DFT results

## monoclinic Co$_{2}$Sb$_{2}$Se$_{5}$ (P2$_{1}$/m)
r2SCAN+rVV10 results
conventional cell volume (Z = 2): 443.0 Å³

## monoclinic Ba$_{2}$La$_{3}$Se$_{6}$ (C2/m)
r2SCAN+rVV10 results
volume of the unit cell: 749.1 Å³
number of atoms in the cell: 22
volume per atom: 34.05 Å³

## NaMgGaF6 (P-31c)
r2SCAN meta-GGA results
unit cell volume: 221.0 Å³
number of formula units Z: 2

## KAsO2 (Ama2)
HSE06 hybrid DFT results
volume of the unit cell (Z = 4): 292.8 Å³
volume per atom: 18.30 Å³

## Co2BiAsS2 (P21)
HSE06 hybrid DFT results
conventional cell volume: 191.3 Å³
number of formula units Z: 2
volume per atom: 15.94 Å³

## tetragonal InSn$_{3}$Te$_{4}$ (P4/mmm)
r2SCAN+rVV10 results
unit cell volume (8 atoms): 249.8 Å³

## Zr2CP (P63/mmc)
r2SCAN meta-GGA results
volume of the unit cell (Z = 2): 126.7 Å³

## rhombohedral Bi$_{2}$MnTiO$_{6}$ (R3)
r2SCAN+U results
volume of the unit cell (hexagonal axes): 395.4 Å³
number of formula units Z: 3

## monoclinic LiAgLuBiTe4 (P2/m, #10)
r2SCAN meta-GGA results
volume of the unit cell: 232.7 Å³
number of formula units Z: 1

## K2TiTaO6 (Fm-3m)
r2SCAN meta-GGA results
unit-cell volume: 496.8 Å³
number of atoms in the cell: 40
volume per atom: 12.42 Å³

## SrIrZn (Imma)
DFT (PBEsol) results
volume of the conventional unit cell: 227.4 Å³
number of atoms in the cell: 12

## monoclinic SnP$_{2}$O$_{6}$ (P2$_{1}$/c)
r2SCAN+rVV10 results
unit cell volume (36 atoms): 518.0 Å³
volume per atom: 14.39 Å³

## rhombohedral Ba$_{2}$ScBiO$_{6}$ (R$\bar{3}$)
TPSS results
unit cell volume (hexagonal axes, Z = 3): 448.5 Å³

## tetragonal MnPdNi$_{6}$ (P4/mmm)
DFT (PBE) results
cell volume: 94.13 Å³
number of formula units Z: 1
volume per atom: 11.77 Å³

## orthorhombic Ca$_{4}$NPSe (Cmcm)
r2SCAN meta-GGA results
volume of the conventional unit cell (28 atoms): 637.1 Å³
volume per atom: 22.75 Å³

## orthorhombic Pb$_{5}$Sn$_{3}$S$_{8}$ (Pmm2)
r2SCAN meta-GGA results
cell volume: 417.7 Å³
number of formula units Z: 1
volume per atom: 26.10 Å³

## orthorhombic MgPtGe (Pnma)
r2SCAN meta-GGA results
cell volume (Z = 4): 203.8 Å³

## monoclinic Cu$_{2}$HgI$_{3}$Br (Cm)
r2SCAN+rVV10 results
volume of the conventional unit cell (Z = 2): 435.4 Å³
volume per atom: 31.10 Å³

## hexagonal YbRu$_{3}$B$_{2}$ (P6/mmm)
PET-OMat-S (machine-learned potential) results
unit cell volume (6 atoms): 78.39 Å³

## tetragonal Li$_{2}$SrSiSe$_{4}$ (I$\bar{4}$2m)
r2SCAN meta-GGA results
conventional cell volume: 379.5 Å³
number of atoms in the cell: 16

## trigonal MnSnNP (P3m1)
MACE-MPA-0 (machine-learned potential) results
unit cell volume (Z = 1): 67.13 Å³

## orthorhombic Pt$_{5}$Ga$_{3}$ (Pmmm)
r2SCAN meta-GGA results
volume of the conventional unit cell: 119.3 Å³
number of formula units Z: 1
volume per atom: 14.91 Å³

## trigonal CuZrSe$_{2}$ (P$\bar{3}$m1)
r2SCAN meta-GGA results
unit-cell volume: 76.76 Å³
number of atoms in the cell: 4
volume per atom: 19.19 Å³

## InGa12Al6 (R-3m)
r2SCAN meta-GGA results
conventional cell volume (hexagonal axes, Z = 3): 1056 Å³

## monoclinic PbSnSTe (P2/m)
SCAN results
cell volume (8 atoms): 232.2 Å³
volume per atom: 29.02 Å³

## orthorhombic TiWAl (Fmm2)
DFT (PBEsol) results
volume of the conventional unit cell: 563.1 Å³
number of formula units Z: 12
volume per atom: 15.64 Å³

## hexagonal SrPtAs (P6$_{3}$/mmc)
DFT (PBEsol) results
unit-cell volume (6 atoms): 138.6 Å³

## M'-type YTaO$_{4}$
DFT (PBE) results
unit-cell volume: 150.8 Å³
number of formula units Z: 2

## tetragonal Cs$_{2}$MgSnTe$_{4}$ (I$\bar{4}$2m)
WC results
unit cell volume (Z = 2): 601.8 Å³

## tetragonal BaZn$_{2}$Ge$_{2}$ (I4/mmm)
r2SCAN meta-GGA results
unit cell volume: 216.1 Å³
number of atoms in the cell: 10
volume per atom: 21.61 Å³

## tetragonal PbClI (P4/nmm)
PET-MAD-S 1.6 (machine-learned potential) results
unit-cell volume (6 atoms): 186.9 Å³

## orthorhombic ordered Ga$_{0.8}$Al$_{0.2}$Sb$_{0.4}$As$_{0.6}$ (Imm2)
r2SCAN meta-GGA results
volume of the conventional unit cell (20 atoms): 504.1 Å³